MoCoSi (space group Cmcm)
functional: DFT-r2SCAN
cell volume V: 287.8 Å³
number of atoms in the cell: 24

Sc2Ni2Cu (space group Immm)
functional: r²SCAN+rVV10
cell volume V (10 atoms): 150.7 Å³

NbRh3 (space group Pm-3m)
functional: MS2
cell volume V: 57.41 Å³
number of formula units Z: 1

Ag2CdSiO4 (space group I-4)
functional: DFT-r2SCAN
cell volume V (Z = 2): 212.6 Å³
volume per atom: 13.29 Å³

Sc8Co7Rh (space group Pm-3m)
functional: DFT-r2SCAN
cell volume V (16 atoms): 250.2 Å³

Mg4Mn2TiO8 (space group I4/mmm)
functional: r²SCAN+U
cell volume V (30 atoms): 318.0 Å³

GaAlN2 (space group P4/mmm)
functional: revPBE+D3(BJ)
cell volume V: 35.07 Å³
number of atoms in the cell: 4
volume per atom: 8.768 Å³

ZrNbAl3Ga (space group R3m)
functional: SCAN+rVV10
cell volume V (hexagonal axes): 292.4 Å³
number of atoms in the cell: 18

Rb2MoOBr5 (space group I4mm)
functional: DFT-HSE06
cell volume V: 602.1 Å³
number of atoms in the cell: 18
volume per atom: 33.45 Å³

Ca4Cd4SiGe3 (space group I4mm)
functional: DFT-r2SCAN
cell volume V: 566.0 Å³
number of atoms in the cell: 24
volume per atom: 23.59 Å³

baddeleyite (zirconium oxide)
functional: LAK
cell volume V: 145.9 Å³
number of formula units Z: 4
volume per atom: 12.16 Å³

SiB (space group P63/mmc)
functional: DFT-r2SCAN
cell volume V (4 atoms): 41.12 Å³

rutile hafnium dioxide
functional: DFT (LDA)
cell volume V (6 atoms): 72.57 Å³
volume per atom: 12.09 Å³

Mg2CuAs2O8 (space group P-1)
functional: DFT-r2SCAN
cell volume V (13 atoms): 155.3 Å³

Ti7V (space group P-6m2)
functional: PET-OMat-S (machine-learned potential)
cell volume V (8 atoms): 134.9 Å³

YScZnAg (space group F-43m)
functional: DFT (LDA)
cell volume V: 318.0 Å³
number of atoms in the cell: 16

B2 ZrRu
functional: SevenNet-0 (machine-learned potential)
cell volume V: 35.37 Å³
number of formula units Z: 1

CdHgTe2 (space group R3m)
functional: Stillinger-Weber (force field)
cell volume V (hexagonal axes, 12 atoms): 406.1 Å³

Ba2CoRhN2 (space group P-3m1)
functional: r²SCAN+rVV10
cell volume V: 146.9 Å³
number of atoms in the cell: 6

trigonal magnesium antimonide
functional: SevenNet-l3i5+D3(BJ) (machine-learned potential)
cell volume V (5 atoms): 127.5 Å³

IrPtRh4Ni2Al8 (space group Imm2)
functional: DFT-PBEsol
cell volume V (32 atoms): 420.8 Å³

indium sulphide (space group R-3m)
functional: PBE+D3(BJ)
cell volume V (hexagonal axes): 331.4 Å³
number of formula units Z: 3
volume per atom: 22.09 Å³

Sc2Ti2MoAl3 (space group I-4m2)
functional: DFT-PBEsol
cell volume V (Z = 2): 271.5 Å³

BeCdSnO4 (space group P-42c)
functional: DFT-PBEsol
cell volume V: 187.6 Å³
number of formula units Z: 2
volume per atom: 13.40 Å³

Mg4NiSn (space group Immm)
functional: DFT-r2SCAN
cell volume V: 487.2 Å³
number of atoms in the cell: 24

ZrSnS3 (space group Pnma)
functional: vdW-DF2
cell volume V (Z = 4): 536.4 Å³

hexagonal close-packed technetium
functional: DFT (LDA)
cell volume V (2 atoms): 27.50 Å³

Cu3Si3B2 (space group P-1)
functional: DFT-r2SCAN
cell volume V (Z = 6): 617.3 Å³

Ge2TaSe4 (space group P-3m1)
functional: r²SCAN+rVV10
cell volume V: 1604 Å³
number of atoms in the cell: 70

TiZrBi (space group P4/nmm)
functional: PET-OMat-S (machine-learned potential)
cell volume V (6 atoms): 138.7 Å³

Cs2Ag3ZrF12 (space group R-3m)
functional: DFT-r2SCAN
cell volume V (hexagonal axes): 1044 Å³
number of atoms in the cell: 54

Cd2OSe (space group I-42d)
functional: DFT-r2SCAN
cell volume V (16 atoms): 348.0 Å³